{"formula": "orthorhombic Ag2 Ca1 Se4 Si1", "sg": "I222", "xc": "HSE06 hybrid DFT", "ΔEf [eV atom⁻¹]": -0.80}
{"formula": "NiAs-type AlP", "experiment": "AlP (cubic, F-43m): formation enthalpy -164.4 kJ/mol (298 K)", "xc": "RPA@r2SCAN", "ΔEf [eV atom⁻¹]": -0.50}
{"formula": "monoclinic Fe7 O15 Ti3", "sg": "Cc", "xc": "r2SCAN+U", "ΔEf [eV atom⁻¹]": -2.21}
{"formula": "cubic C1 Hf1 N3 Ti3", "sg": "Pm3̄m", "xc": "DFT-LDA", "ΔEf [eV atom⁻¹]": -1.85}
{"formula": "monoclinic Mg1 Se4 Zn3", "sg": "Cm", "xc": "vdW-DF", "remark": "doubtful: it includes the strain energy of another functional's geometry", "ΔEf [eV atom⁻¹]": -0.92}
{"formula": "Zn2HfO4", "sg": "Fd-3m", "xc": "r2SCAN meta-GGA", "ΔEf [eV atom⁻¹]": -2.39}
{"formula": "monoclinic Al2 Ni1 O4", "sg": "Cm", "experiment": "Al2 Ni1 O4 (cubic, Fd-3m): formation enthalpy -1920.5 kJ/mol (298 K)", "xc": "r2SCAN+U", "ΔEf [eV atom⁻¹]": -2.76}
{"formula": "Mg6Nb2Cd", "sg": "P4/nmm", "case": "no spin", "xc": "r2SCAN+rVV10", "ΔEf [eV atom⁻¹]": 0.04}
{"formula": "triclinic C₁₄H₂₆Cl₈Cu₂N₄O₂", "sg": "P1̄", "xc": "r2SCAN+rVV10", "ΔEf [eV atom⁻¹]": -0.40}
{"formula": "orthorhombic Cd1 Mg1 Te3 Zn1", "sg": "Imm2", "xc": "optPBE-vdW", "ΔEf [eV atom⁻¹]": -0.60}
{"formula": "triclinic C₉H₁₆B₉CoP₂", "sg": "P1̄", "xc": "r2SCAN+rVV10", "ΔEf [eV atom⁻¹]": -0.06}
{"formula": "monoclinic C₁₈H₁₂", "sg": "P2₁/c", "xc": "r2SCAN+rVV10", "ΔEf [eV atom⁻¹]": 0.07}
{"formula": "monoclinic Pt1 V5", "sg": "C2/m", "xc": "r2SCAN meta-GGA", "ΔEf [eV atom⁻¹]": -0.32}
{"formula": "Ga3AlAsSb3", "sg": "R3m", "xc": "DFT (PBEsol)", "ΔEf [eV atom⁻¹]": -0.15}
{"formula": "tetragonal Ga2 Hf5 Ru6", "sg": "I4/mmm", "xc": "r2SCAN meta-GGA", "ΔEf [eV atom⁻¹]": -0.77}
{"formula": "trigonal Pb1 Se2 Te4 Zn5", "sg": "P3m1", "xc": "PET-OMat-S (machine-learned potential)", "ΔEf [eV atom⁻¹]": -0.47}
{"formula": "monoclinic Co1 In1 Ir1 S4", "sg": "Cm", "xc": "r2SCAN+rVV10", "ΔEf [eV atom⁻¹]": -0.56}
{"formula": "Au3In0.75Sc0.25", "sg": "Pmmn", "case": "random alloy", "xc": "r2SCAN meta-GGA", "ΔEf [eV atom⁻¹]": -0.27}
{"formula": "orthorhombic Al1 Ni1 Pd4", "sg": "Cmmm", "xc": "r2SCAN meta-GGA", "ΔEf [eV atom⁻¹]": -0.44}
{"formula": "monoclinic Te4 Ti1 Zr1", "sg": "C2/m", "xc": "vdW-DF2", "remark": "doubtful: it includes the strain energy of another functional's geometry", "ΔEf [eV atom⁻¹]": -0.72}
{"formula": "orthorhombic Mo2 Nd1 O8 Rb1", "sg": "Pbcn", "xc": "r2SCAN meta-GGA", "ΔEf [eV atom⁻¹]": -2.62}
{"formula": "RhPt2Zn4", "sg": "I4/mmm", "xc": "DFT (PBEsol)", "ΔEf [eV atom⁻¹]": -0.43}
{"formula": "trigonal Cu3 Ni2 S11 W2", "sg": "P3", "xc": "r2SCAN+rVV10", "ΔEf [eV atom⁻¹]": -0.46}
{"formula": "rhombohedral Al2 Sc2 Zn15", "sg": "R3̄m", "xc": "r2SCAN meta-GGA", "ΔEf [eV atom⁻¹]": -0.21}